Simulation summary

C14H38N4NiO10 [P-1] | r2SCAN+rVV10 | density of states effective mass for electrons 17 m_e | effective DOS N<sub>c</sub> (T = 300 K) 1.7e+21 cm^-3 | ΔE to next CB (same spin) 1.12 eV | separation between the spin-up and spin-down conduction band minima 0.00 eV | hole eff. mass 16 m_e | valence-band density-of-states effective mass 7.3 m_e